Pd9B (R-3) by r2SCAN (remark: the magnetic order is undecided) → total magnetic moment per atom 0.1 μB/atom
half-Heusler TiNiGe, at 3 GPa by AM05 → calculated band gap 0.7 eV